Computed values

Calculations on C14H18Cl2N6O6 [P-1] with HSE06 hybrid DFT yield a calculated smallest valence-to-conduction band separation at the same k-point of 4.41 eV and a calculated SOC-corrected band gap of 4.38 eV.
With r2SCAN+rVV10, we obtain for tetragonal copper iron selenide (CuFeSe2) [P-42m] a calculated smallest valence-to-conduction band separation at the same k-point of 0.82 eV.
Calculations on monoclinic Co2NiSrF8 [P2/m] with r2SCAN+U yield a calculated smallest valence-to-conduction band separation at the same k-point of 4.00 eV.
With HSE06 hybrid DFT, we obtain for CsErSe2 [R-3m] (remark: 4f levels left out) a calculated smallest valence-to-conduction band separation at the same k-point of 3.37 eV.